Co1 Fe3 in Immm, (0 1 1) facet, outermost layer Fe, subsurface Fe and Co / r²SCAN / vacuum work function: 4.01 eV
Mg2 Pt1 Si1 in P63/mmc, (10-11) facet, outermost layer Mg, subsurface MgSi / r²SCAN / vacuum work function: 3.37 eV
P1 V3 in I-4, (1 1 0) facet, 13.1 Å thick film / HSE06 / vacuum work function: 3.82 eV
Au4 Mg3 Y2, thin (10-10)-oriented layer, slab thickness of about 8 Å, indexed in the ordered cell, Au atoms nearest the surface replaced with Cu / HSE06 / vacuum work function: 3.31 eV
Cu1 O1 Ti3 in Cmcm, (1 3 0) facet / r2SCAN+rVV10 / vacuum work function: 3.92 eV
Mg1 Ru2 Sn2 in P4/mbm, (1 0 0) facet, 7.4 Å thick film / TM / vacuum work function: 4.46 eV
Co3B in Pnma, (201) surface / r²SCAN / vacuum work function: 4.70 eV
Cr1 N2 W1 in Amm2, (1 0 0) facet, outermost layer a half layer of N, subsurface Cr / r²SCAN / vacuum work function: 5.83 eV
Ca2 F1 O6 Ta2 in Fd-3m, (3 3 1) facet, outermost layer O, subsurface F / r²SCAN / vacuum work function: 2.85 eV
Al4 C5 Hf2 in R-3m, (01-15) facet, outermost layer Al, subsurface 2 C / r²SCAN / vacuum work function: 4.13 eV
Cu2 Ga1 La1 Sn1 in P4/nmm, (1 0 0) facet, 4.4 Å thick film / r2SCAN+SOC (remark: doubtful: the cells may differ in a second way, such as a distortion that only some of them made, so their differences needn't come from the stated change) / vacuum work function: 4.11 eV
TaRu3 in Pm-3m, (221) surface / r²SCAN / vacuum work function: 4.43 eV
B2 Gd1 Rh3 in P6/mmm, (0001) facet, outermost layer a half layer of Rh, subsurface GdB2 / r²SCAN / vacuum work function: 4.03 eV
Hf1 O1 Zr3 in Pm-3m, (1 1 1) facet, outermost layer O, subsurface HfZr3 / r²SCAN / vacuum work function: 4.09 eV
Nb3 Si2 in P4/mbm, (2 2 1) facet / r²SCAN / vacuum work function: 4.29 eV
L12 Fe3Ga in Pm-3m, (110) surface, ending in FeGa over 2 Fe / r²SCAN / vacuum work function: 4.21 eV
YPd2Si2 in I4/mmm, (103) surface / PBEsol / vacuum work function: 4.18 eV
Al1 Mg2 Pd5 in Pbam, (2 0 1) facet / r²SCAN / vacuum work function: 4.41 eV
In2 Pr3 Sn3 in Cmcm, (1 1 0) facet / r²SCAN / vacuum work function: 3.68 eV
Zr3NiIr2GaAl2 in Amm2, (010) surface, ending in Al over ZrNiGa / r²SCAN / vacuum work function: 4.11 eV
N1 Pt1 V3 in C2/m, (1 0 0) facet, 13.2 Å thick film / PBEsol / vacuum work function: 4.91 eV
Al2 N1 Nb3 in P4132, (1 1 1) facet, outermost layer Al, subsurface Nb3N / r²SCAN / vacuum work function: 3.90 eV
Sb1 Sc4 Te3 in I4/mmm, (1 0 1) facet, outermost layer ScTe, subsurface ScSb / r2SCAN+rVV10 / vacuum work function: 3.32 eV
Au5 Ca6 Pd1 in Cmmm, (0 1 0) facet, 7.5 Å thick film / PBEsol / vacuum work function: 2.99 eV